DFT results

PET-OMAD-S (machine-learned potential) predicts that Al$_{3}$GaP$_{4}$ in P$\bar{4}$3m, no. 215 has a mean linear thermal expansivity at room temperature of 3.293 ppm/°C, a mode-averaged Grüneisen parameter at room temperature of 0.472, a molar heat capacity at constant pressure and 300 K of 168.40 J/(mol K) and a S(298.15 K) of 183.12 J/(mol K).
PBEsol predicts that B2 RuGa in Pm-3m has a mean linear thermal expansivity at room temperature of 10.42 ppm/°C, a mode-averaged Grüneisen parameter at room temperature of 2.383, a molar heat capacity at constant pressure and 300 K of 49.24 J/(mol K) and a S(298.15 K) of 65.94 J/(mol K).